Simulation summary

We ran r2SCAN+rVV10 on Cs3CeHo2Te6 (C2/m) and found that its total magnetic moment without the Ho 4f contribution is 0.00 μB per formula unit.